When Li at an interstitial site (Li$_\text{i}$) in Zn$_3$O(SO$_4$)$_2$ [P2$_1$/m, monoclinic] is calculated with r2SCAN with HSE06 band edges (remark: further charges may be stable), the zero-phonon transition energy for hole capture by the q = 0 defect is 5.08 eV, the lattice relaxation energy for hole capture by the 0 charge state is 2.41 eV, the average phonon energy ⟨ħω⟩ for hole trapping at a defect of charge 0 is 47 meV, the lower-bound estimate of the Huang–Rhys parameter S for hole trapping in charge state 0 is 50.9, the classical hole capture barrier (q = 0) is 0.74 eV and the emission peak energy for radiative hole capture in charge state 0 is 2.67 eV.
When Ta$_2$VCo$_9$ [P4/mmm, tetragonal] is calculated with r2SCAN, the interband part of Im ε(ω) at a photon energy of 0.5 eV is 27, the interband part of Im ε(ω) at a photon energy of 0.75 eV is 26, the interband part of Im ε(ω) at a photon energy of 1 eV is 25, the interband part of Im ε(ω) at a photon energy of 1.25 eV is 35, the interband part of Im ε(ω) at a photon energy of 1.5 eV is 44 and the interband part of Im ε(ω) at a photon energy of 2 eV is 46.
When Li$_2$InSbBr$_6$ [R-3, rhombohedral] is calculated with r2SCAN+rVV10, the highest pure quadrupole resonance frequency of bromine is 81.1 MHz.
We ran MACE-MPA-0 (machine-learned potential) on Au3Cu5 [Cmmm] (-2.4% biaxial strain in the (001) plane) and found that its lowest Γ-point phonon frequency excluding acoustic modes (imaginary reported as negative) is 47.33 1/cm.
We ran r2SCAN on FeIr$_3$Zn$_2$ [Cmmm, orthorhombic] and found that its elastic shear modulus is 105 GPa, its Young's modulus (Y) is 275 GPa, its Poisson ratio is 0.31, its density is 15.7 g/cm3, its bulk modulus is 240 GPa and its Ranganathan–Ostoja-Starzewski anisotropy index is 0.68.
When V$_2$MnFe [Fm-3m, cubic] is calculated with r2SCAN + spin-orbit coupling, the orbital contribution to the V magnetic moment with spins oriented along the a axis is -0.026 Bohr magnetons, the orbital contribution to the Mn magnetic moment with spins oriented along the a axis is 0.007 Bohr magnetons and the orbital contribution to the Fe magnetic moment with spins oriented along the a axis is 0.036 Bohr magnetons.
When ordered MoAs$_{0.5}$P$_{0.5}$ [Imm2, orthorhombic] (lattice fixed to that of Ta$_2$AsP) is calculated with HSE06, the N(E) within ~0.2 eV of E$_F$ is 0.499 states/eV per atom and the ⟨v$_F$⟩ is 4.445 10⁵ m/s.
We ran r2SCAN on NaAcTi2O6 [Imm2] and found that its E_above_hull is 14 meV per atom, its atomisation energy per atom is 6.42 eV per atom, its density is 6.16 g/cm3 and its SOC-corrected formation energy is -3.313 eV per atom.
When BaAg₂ThI₈ [P1̄] is calculated with r2SCAN+rVV10, the theoretical minimum vertical band gap in the presence of SOC is 2.54 eV.
We ran HSE06 on LaMnN3 [C2/m] and found that its theoretical smallest valence-to-conduction band separation at the same k-point is 2.20 eV.
When N on the O site (NO) in MgMoTeO$_6$ [P2$_1$2$_1$2, orthorhombic] (Wyckoff position 4c at (0.23, 0.17, 0.21)) is calculated with DD-RSH-CAM (remark: further charges may be stable), the ε(+3/0) − E$_v$ is 1.94 eV, the E$_c$ − ε(+3/0) is 3.30 eV, the ε(0/-1) − E$_v$ is 2.07 eV and the E$_c$ − ε(0/-1) is 3.17 eV.
When Zr$_3$Ru [P4/mmm, tetragonal] is calculated with r2SCAN, the first-neighbor distance r(Zr–Ru) is 2.82 angstrom and the nearest-neighbour spacing d(Zr–Zr) is 3.15 angstrom.
We ran r2SCAN on K2U3O8(IO3)4 [P-1] and found that its density is 5.54 g/cm3, its energy relative to competing phases is -18 meV per atom and its atomisation energy per atom is 4.54 eV per atom.
We ran r2SCAN + spin-orbit coupling on hole transport in BaYCuTeSe$_2$ [Cmcm, orthorhombic] (remark: The undoped crystal's own electrons and holes change the coefficient by 10 μV/K or more up to 10¹⁸ per cm³ at 900 K, and the second set's often at heavier doping and lower temperature too. Those values hang on the gap, and on giving electrons and holes the same relaxation time. r2SCAN usually makes a gap too narrow. HSE06 gives these bands a gap of 1.32 eV) and found that its Seebeck coefficient α for a doping density of 1e+18/cm³ at 900 K is 510 μV/K, its Seebeck coefficient α for a doping density of 1e+19/cm³ at 900 K is 416 μV/K, its Seebeck coefficient α for a doping density of 1e+20/cm³ at 900 K is 230 μV/K and its Seebeck coefficient α for a doping density of 1e+21/cm³ at 900 K is 85 μV/K.
When Hf$_3$ZrS$_6$Se$_2$ [P3m1, trigonal] is calculated with DD-PBE0, the theoretical widest gap in the density of states around E$_F$ is 1.138 eV and the theoretical energy gap between occupied and unoccupied states is 1.138 eV.
When Zn2MnTaO6 [P1] is calculated with r2SCAN+U, the volume per atom is 10.7 Å³/atom.